DFT results

[r2SCAN] orthorhombic Pd4VTi (space group Pmmm, No. 47): mass density = 9.82 g cm⁻³
[HSE06] Sc6Ru4FeCo (space group Pmma), 2 + 2 superlattice (remark: doubtful: it includes the strain energy of another functional's geometry): ΔE_f = -0.56 eV atom⁻¹